Simulation summary

## ZrAlLaSrO6 (space group R3), O vacancy (VO)
the study of a defect (r²SCAN, against HSE06's band edges) results
E_f(V_O) at EF = E_VBM + Eg/2 in the O-poor limit: -0.72 eV